Simulation summary

| crystal | symmetry | functional | result |
|---|---|---|---|
| orthorhombic Co1 Cr1 Nb1 | Imma | BEEF-vdW | unit cell volume 159.8 Å³; number of formula units Z 4; volume per atom 13.32 Å³ |
| rhombohedral Se5 Sn3 Te1 | R3 | rev-vdW-DF2 | unit cell volume (hexagonal axes, Z = 3) 752.5 Å³; volume per atom 27.87 Å³ |